[DFT (LDA)] ordered GaSe0.75S0.25 in C2/m (remark: doubtful: it includes the strain energy of another functional's geometry): formation energy from the elements = -0.61 eV/atom